DFT results

Formula, Symmetry, Theory, Remark, Result
hexagonal MoReS4, P-6m2, r2SCAN meta-GGA, another spin order may be lower, net magnetic moment per f.u. 0.90 μB
Ga2BiSb2, Cmc21, r2SCAN meta-GGA, -, total magnetic moment 0.00 μB per formula unit
Sc2CrSiN4, P-6m2, PW91, another spin order may be lower, total spin moment per formula unit 3.15 μB
orthorhombic Hf2ZnC, Cmcm, r2SCAN meta-GGA, -, net moment per formula unit 0.00 μB